Calculated properties

r2SCAN+rVV10 gives triclinic C₃₀H₂₂Cl₆N₆Pd (P-1, No. 2) a cell volume per atom of 11 Å³ per atom.
r²SCAN predicts that orthorhombic Ga₃PtScY₂Ge₂ (Amm2, No. 38) has a DOS at the Fermi level of 0.46 per eV per atom.
r²SCAN gives orthorhombic SnNi₂Nb₂ (Cmmm, No. 65) a total DOS at the Fermi energy calculated with SOC of 0.59 per eV per atom.
r²SCAN gives tetragonal Sn₂La₅As (I4/mcm, No. 140) a μ_0M_s of 0.14 T and a P(EF) of 25 %.
r²SCAN predicts that tetragonal HgLiPO₄ (I-4, No. 82) has a calculated minimum direct band gap of 3.23 eV and a calculated band-gap energy (incl. SOC) of 2.49 eV.
MACE-MPA-0 (machine-learned potential) gives orthorhombic HgAg₂SiTeSe₃ (Pmn2₁, No. 31) a VRH shear modulus G of 11.71 GPa, a Hill Young's modulus EH of 31.89 GPa, a maximum zone-centre phonon frequency ω_max of the modelled cell of 369.1 cm-1, a mixing energy relative to Ag₂HgSiTe₄ and Ag₂HgSiSe₄ in the Pmn21 structure of 11.96 meV/atom, a Poisson's ratio (Voigt–Reuss–Hill average) of 0.361 and an aggregate compressional wave velocity VP of 3.014 km s⁻¹.
r2SCAN+U predicts that tetragonal Fe₃YSr₂O₈ (P4/mmm, No. 123) has an enthalpy of formation of -2.6 eV per atom.
EAM (force field) gives orthorhombic CuCo₃Ti₄ (Pmmm, No. 47) (remark: without LO-TO splitting) a highest-frequency Γ mode without LO–TO splitting of 306 cm-1.
r2SCAN+rVV10 predicts that orthorhombic La₃N₂I₃ (Cmcm, No. 63) has a principal component of the electric field gradient at the nitrogen site of -0.83 ×10²¹ V/m², an asymmetry parameter of the electric field gradient at N of 0.56, a magnitude of the N quadrupole coupling constant of 0.410 MHz and a highest ν_NQR(N) of 0.365 MHz.
r²SCAN gives tetragonal Al₆AuPtLa₂ (P4mm, No. 99) a total DOS at the Fermi energy calculated with SOC of 0.40 per eV per atom.
r²SCAN gives orthorhombic PdY₂Se (Cmcm, No. 63) a plasma frequency of 3.03 eV, a Fermi velocity vF (rms) of 3.72 ×10⁵ m/s, a bulk resistivity × electron mean free path of 22.3 ×10⁻¹⁶ Ω m², a lowest plasma frequency ωp of 1.77 eV, an ωp,max of 3.60 eV and a ρ0λ along the best axis of 17.3 ×10⁻¹⁶ Ω m².
dielectric-dependent PBE0 predicts that Ca₀.₇Ga₀.₃O₀.₉₉N₀.₁₁ on a Ge substrate (remark: a learned potential made the glass; this method failed its lab check) has a calculated insulator band gap of 4.334 eV.
r²SCAN gives a random alloy of Ge0.738Ti0.262O2 (P42/mnm) a mean nearest-neighbor Ge–O bond distance of 1.89 angstrom and a mean nearest-neighbor Ti–O bond distance of 1.95 angstrom.
r2SCAN+rVV10 gives cubic PrMg₂(110) grown on cubic CdS(110) a shortest nearest-neighbour distance across the interface of 2.63 angstrom and an interface dipole of -1.08 eV.
r2SCAN+U predicts that Sr2FeO4 (I4/mmm) has a dω/dP of the highest-frequency phonon of 9.0 cm-1/GPa, a Grueneisen coefficient of the highest-lying vibrational mode of 2.01, a lowest Grüneisen parameter among modes from 50 cm-1 upward of 0.96 and a bulk modulus of 126 GPa.
r²SCAN gives monoclinic CoDy₂Si₂ (C2/m, No. 12) an enthalpy of formation of -0.8 eV per atom.
r2SCAN with HSE06 band edges predicts that Br on Se's site in HgBeSe2 (I-42d) (in the growth that favours it most) has a charge-state +1 formation energy (EF at the VB maximum) of -0.52 eV, a charge-state 0 formation energy (EF at the VB maximum) of 1.33 eV and a charge-state -1 formation energy (EF at the VB maximum) of 3.87 eV.
r2SCAN+rVV10 gives cubic Al(110) grown on monoclinic GdTaO₄(001), fit 2 (remark: this method failed a lab check: work of separation) a separation work of 1.05 J/m².
r²SCAN gives tetragonal ordered CaPt₂In₀.₅Al₁.₅ (P-4m2, No. 115) (remark: elastically unstable) an elastic tensor component C11 of 128 GPa, an elastic tensor component C12 of 77.3 GPa, an elastic tensor component C13 of 107 GPa, an elastic tensor component C33 of 146 GPa, an elastic tensor component C44 of 27.1 GPa and an elastic tensor component C66 of -2.1 GPa.
r2SCAN+U predicts that trigonal CrMnRbF₆ (P312, No. 149) has an electron effective mass in the ab plane of 15 m0 and an electron effective mass me* along the c direction of 17 m0.
r²SCAN gives CaIr4Zn8 (I4/mmm) a calculated band gap of 0.0 eV.
r²SCAN predicts that CaZnAs (C2/m) has a hole effective mass at 22° from [10−1] of 0.30 m0, a hole eff. mass (b direction) of 0.78 m0 and a hole effective mass at 2° from [101] of 2.4 m0.
r2SCAN with HSE06 band edges predicts that Ag vacancy in Ag3Sn2Ge3P6 (I-43m) (in the growth that favours it most) has an E_form (EF at midgap) of 0.09 eV.
r2SCAN+rVV10 predicts that rhombohedral ordered Cd₀.₈Zn₀.₂Se (R3m, No. 160) has an energy above the convex hull of 18 meV/atom, an atomization energy per atom of 2.78 eV per atom and a density of 5.56 g cm⁻³.